Computed values

r²SCAN predicts that SrRu2As2 (I4/mmm) has a Vzz(Sr) of -5.00 ×10²¹ V/m², a quadrupole asymmetry parameter for strontium of 0.00, a Sr quadrupolar coupling magnitude of 36.9 MHz, a highest ν_NQR(Sr) of 6.15 MHz, a Vzz(Ru) of 3.92 ×10²¹ V/m² and a quadrupole asymmetry parameter for ruthenium of 0.00.
r²SCAN predicts that α-manganese selenide (remark: without LO-TO splitting) has a highest Γ-point phonon frequency of 151 cm^-1.
rVV10 gives triclinic C2INO (#2) a minimum optical phonon frequency ω_min at the Γ point (imaginary modes negative) of 34.30 cm^-1.
r²SCAN+rVV10 predicts that orthorhombic Sr3AlSb3 (#64) (at a temperature of 600 K) has a grain-interior phonon thermal conductivity parallel to a at 100 nm grain size of 0.63 W/(m·K), a lattice contribution to the thermal conductivity along b within one grain of size 100 nm of 0.64 W/(m·K) and a c-axis κph within one 100 nm crystallite of 0.73 W/(m·K).
r²SCAN gives orthorhombic ordered MgSe0.8S0.2 (#71) (at a temperature of 300 K) an upper cut-off frequency enclosing 50% of the integrated spectral thermal conductivity κ(ω) of 45 cm^-1 and an upper cut-off frequency enclosing 90% of the integrated spectral thermal conductivity κ(ω) of 127 cm^-1.
r²SCAN predicts that triclinic Pd3(AsO4)2 (#2) has a constant-volume specific heat (Cv, 298 K) of 0.400 J/(g K).
r²SCAN+rVV10 predicts that triclinic Rb2SbBrCl6 (#2) has an E above hull of 62 meV atom⁻¹, an E_coh per atom of 2.81 eV/atom, a ρ of 2.88 g cm⁻³ and a spin-orbit-corrected formation energy per atom of -1.430 eV/atom.
r²SCAN predicts that LaY14Sc (P4/mmm) has an unscreened plasma frequency of 2.26 eV, an rms Fermi velocity ⟨v_F²⟩^(1/2) of 2.08 ×10⁵ m/s, a resistivity–mean free path product (ρλ) of 21.7 ×10⁻¹⁶ Ω m², a smallest principal plasma frequency of 2.19 eV, a ħω_p (max) of 2.30 eV and a resistivity × MFP along the best axis of 21.1 ×10⁻¹⁶ Ω m².
r²SCAN+rVV10 predicts that monoclinic K2Pu2HfTe6 (#12) has a number of 3p electrons per potassium atom in filled states of 6.0, a K 3p-band center vs. VBM (occupied states) of -14.27 eV, a number of 6d electrons per plutonium atom in filled states of 2.1, a number of 5f electrons per plutonium atom in filled states of 5.3, a Pu 5f-band center vs. VBM (occupied states) of -0.82 eV and a number of 5d electrons per hafnium atom in filled states of 2.6.
r²SCAN-L predicts that monoclinic MnFePt3Ni3 (#12) has a density of states within about 0.2 eV of the Fermi energy of 0.633 states/eV per atom, a spin polarization near the Fermi level of -38.25 % and a maximum spin magnetic moment on a single atom of 3.608 μB.
r²SCAN gives tetragonal USnN (#129) a local magnetic moment on U of 1.54 μB, a local magnetic moment on Sn of -0.04 μB and a local magnetic moment on N of -0.12 μB.
HSE predicts that hexagonal KLiBa2Ir2O9 (#194) has a magnetic moment per atom of 0.00 Bohr magnetons per atom.